DFT results

Li$_3$PaZr$_2$S$_6$ (C2/m)
functional: HSE06
size of the largest magnetic moment inside any protactinium atomic sphere: 0.75 Bohr magnetons
size of the largest magnetic moment inside any zirconium atomic sphere: 0.40 Bohr magnetons

InAlCrF$_6$ (C2)
functional: HSE06
size of the largest magnetic moment inside any chromium atomic sphere: 3.16 Bohr magnetons

Cs$_2$Cu$_2$Br$_5$ (C2/m)
functional: HSE06
size of the largest magnetic moment inside any copper atomic sphere: 0.29 Bohr magnetons

lithium nickel borate (LiNiBO$_3$) (P$\bar{1}$)
functional: HSE06
size of the largest magnetic moment inside any nickel atomic sphere: 1.70 Bohr magnetons

nickel(III) fluoride (NiF$_3$) (P2/m)
functional: HSE06
size of the largest magnetic moment inside any nickel atomic sphere: 1.76 Bohr magnetons

Rb$_3$PbCu$_2$F$_9$ (P$\bar{3}$m1)
functional: HSE06
size of the largest magnetic moment inside any copper atomic sphere: 0.85 Bohr magnetons

Sr3Fe2(SeO3)6 (R-3c)
functional: HSE06
size of the largest magnetic moment inside any iron atomic sphere: 4.09 Bohr magnetons

KNi(SO$_4$)$_2$ (P$\bar{3}$)
functional: HSE06
size of the largest magnetic moment inside any nickel atomic sphere: 1.21 Bohr magnetons

LiMnIn$_2$Br$_5$ (Cmc2$_1$)
functional: HSE06
size of the largest magnetic moment inside any manganese atomic sphere: 4.57 Bohr magnetons

CoC$_8$O$_4$F$_4$·4H$_2$O (P$\bar{1}$)
functional: HSE06
size of the largest magnetic moment inside any cobalt atomic sphere: 2.65 Bohr magnetons

NiPtO$_4$ (Cmmm)
functional: HSE06
size of the largest magnetic moment inside any nickel atomic sphere: 1.53 Bohr magnetons
size of the largest magnetic moment inside any platinum atomic sphere: 0.44 Bohr magnetons
size of the largest magnetic moment inside any oxygen atomic sphere: 0.39 Bohr magnetons

RaNi$_4$O$_8$ (R$\bar{3}$m)
functional: HSE06
size of the largest magnetic moment inside any nickel atomic sphere: 1.70 Bohr magnetons